{"compound": "Tl₁₃Na₃K₈", "space_group": "R3̄m, no. 166", "system": "neutral Na-on-Tl antisite (next to 4 K, 2 Na and 6 Tl), 24-atom supercell", "method": "WC", "N(E) within ~0.4 eV of EF [states/eV per atom]": 0.419}
{"compound": "In₂Ag₄Ba", "space_group": "I4/mcm, no. 140", "method": "r2SCAN", "unscreened plasma frequency [eV]": 4.47, "root mean square (RMS) electron velocity on the Fermi surface [×10⁵ m/s]": 6.09, "λ × ρ0 [×10⁻¹⁶ Ω m²]": 16.2, "ωp,min [eV]": 4.01, "max. plasma freq. [eV]": 5.27, "ρλ along the most favorable axis [×10⁻¹⁶ Ω m²]": 11.4}
{"compound": "Zr2CuGa2", "space_group": "P4/mbm", "method": "r2SCAN", "minimum copper–gallium bond distance d_min [Å]": 2.50, "minimum zirconium–gallium bond distance d_min [Å]": 2.75}
{"compound": "AuTa₅", "space_group": "C2/m, no. 12", "method": "HSE06", "formation energy per atom [eV per atom]": -0.07}
{"compound": "TiHfCBr₂", "space_group": "P3m1, no. 156", "method": "r²SCAN+rVV10", "atomic volume [A^3/atom]": 18.3}
{"compound": "Ni2PdF8", "space_group": "C2/m", "method": "r²SCAN+U", "average Bader charge of Ni [e]": 1.54, "average Bader charge of Pd [e]": 1.91, "average Bader charge of F [e]": -0.62}
{"compound": "ReNb₃Ta₄", "space_group": "P4/mmm, no. 123", "method": "r2SCAN", "ε2^inter(3 eV)": 17, "ε2^inter(5 eV)": 20}
{"compound": "AgCuZnSnTe4", "space_group": "I-4", "method": "r²SCAN + SOC", "remark": "The undoped crystal's own electrons and holes change the coefficient by 10 μV/K or more up to 10²⁰ per cm³ at 300 K, up to 10²⁰ at 600 K and up to 10²⁰ at 900 K, and the second set's often at heavier doping and lower temperature too. Those values, of which some even have their sign reversed, hang on the overlap, and on giving electrons and holes the same relaxation time. r2SCAN can close a real gap. HSE06 gives these bands a gap of 0.24 eV", "intrinsic a-axis conductivity normalised by the relaxation time τ at room temperature [×10¹⁸ per Ω m s]": 5.6, "intrinsic a-axis conductivity normalised by the relaxation time τ at 600 K [×10¹⁸ per Ω m s]": 8.2, "intrinsic a-axis conductivity normalised by the relaxation time τ at 900 K [×10¹⁸ per Ω m s]": 12, "intrinsic c-axis conductivity per unit relaxation time (σc/τ) at room temperature [×10¹⁸ per Ω m s]": 4.6, "intrinsic c-axis conductivity per unit relaxation time (σc/τ) at T = 600 K [×10¹⁸ per Ω m s]": 6.2, "intrinsic c-axis conductivity per unit relaxation time (σc/τ) at T = 900 K [×10¹⁸ per Ω m s]": 8.4}
{"compound": "trigonal silica(101̄0) covered by cubic rubidium sulfide (111)", "method": "r²SCAN+rVV10", "minimum distance across the interface d_min [Å]": 2.14}
{"compound": "SnHfSSe3", "space_group": "P3m1", "method": "PET-OMat-S+D3(BJ) (machine-learned potential)", "Hill-averaged shear modulus GH [GPa]": 24.65, "Hill Young's modulus EH [GPa]": 60.94, "C11 [GPa]": 121.0, "C12 [GPa]": 32.09, "C13 [GPa]": 12.53, "C33 [GPa]": 42.09}
{"compound": "Zn₂CaF₆", "space_group": "C2/m, no. 12", "system": "holes", "method": "HSE06 + SOC", "thermoelectric power at 900 K and a carrier density of 1e+18 cm⁻³ [μV/K]": 851, "thermoelectric power at 900 K and a carrier density of 1e+19 cm⁻³ [μV/K]": 653, "thermoelectric power at 900 K and a carrier density of 1e+20 cm⁻³ [μV/K]": 455, "thermoelectric power at 900 K and a carrier density of 1e+21 cm⁻³ [μV/K]": 258}
{"compound": "CdSHCl", "space_group": "Pmn2₁, no. 31", "method": "r²SCAN shifted to the HSE06 gap", "direct absorption edge (α = 1 μm⁻¹) [eV]": 3.21, "calculated absorption onset energy minus bandgap [eV]": 0.30, "direct absorption edge (α = 10 μm⁻¹) [eV]": 4.65, "α at 589 nm (direct transitions only) [per μm]": 0.00, "limiting efficiency of a 0.5-micrometre-thick solar cell based on the direct absorption spectrum [%]": 2.7}
{"compound": "CuRh₂Y₅", "space_group": "I4/mcm, no. 140", "method": "r2SCAN", "volume-normalised absorption cross-section of a small spherical particle in water over 400–700 nm [μm²/μm³]": 19, "volume-normalised absorption cross-section of a small spherical particle in water over 700–1350 nm [μm²/μm³]": 5.4}
{"compound": "AsOF", "space_group": "P2₁, no. 4", "method": "r2SCAN", "remark": "signs depend on the cell's orientation", "second-order NLO tensor element d23 [pm/V]": -0.34, "second-order NLO tensor element d22 [pm/V]": -0.18, "second-order NLO tensor element d16 [pm/V]": 0.17, "second-order NLO tensor element d14 [pm/V]": 0.17}
{"compound": "Cu₂CeKCl₈", "space_group": "P1̄, no. 2", "method": "r²SCAN+U", "effective mass of electrons [mₑ]": 10.00}
{"compound": "R-3m KDyS2(10-11) on C2/m As2Te3(001)", "method": "r²SCAN+rVV10 with HSE06 band edges", "remark": "4f levels left out", "ΔEv (KDyS₂ relative to As₂Te₃) [eV]": -1.25, "ΔEc (KDyS₂ relative to As₂Te₃) [eV]": 1.25}